DFT results

orthorhombic Na₂LiTlCl₄ [#63]
functional: r²SCAN+rVV10
conventional cell volume (Z = 4): 752.6 Å³

tetragonal TiWCo₆ [#123]
functional: r2SCAN
conventional cell volume: 91.04 Å³
number of atoms in the cell: 8